Bi2 Se1 Y3 (Immm, #71); r2SCAN+rVV10; electrons per atom (filled shells, Y 4d): 2.0; electrons per atom (filled shells, Bi 6s): 1.6; band centre from the Fermi level (filled shells, Bi 6s): -11.50 eV; electrons per atom (filled shells, Bi 6p): 3.9; band centre from the Fermi level (filled shells, Bi 6p): -2.92 eV; electrons per atom (filled shells, Se 4p): 4.7
Zr2Ni2SnSb (I-42d); DFT-r2SCAN; electrons per atom (filled shells, Zr 4d): 3.2; band centre from the Fermi level (filled shells, Zr 4d): -3.20 eV; electrons per atom (filled shells, Ni 3d): 8.9; band centre from the Fermi level (filled shells, Ni 3d): -3.06 eV; electrons per atom (filled shells, Sn 5s): 1.3; band centre from the Fermi level (filled shells, Sn 5s): -8.88 eV
Ca3Pd2Au2Ge4 (Immm); DFT-r2SCAN; electrons per atom (filled shells, Ge 4p): 3.4; band centre from the Fermi level (filled shells, Ge 4p): -3.08 eV
As1 Ge2 P3 Zn2 (C2, #5); DFT-r2SCAN; electrons per atom (filled shells, Zn 3d): 10; band centre from the valence band top (filled shells, Zn 3d): -7.00 eV; electrons per atom (filled shells, Ge 4s): 1.3; band centre from the valence band top (filled shells, Ge 4s): -9.94 eV; electrons per atom (filled shells, Ge 4p): 2.4; electrons per atom (filled shells, As 4s): 1.7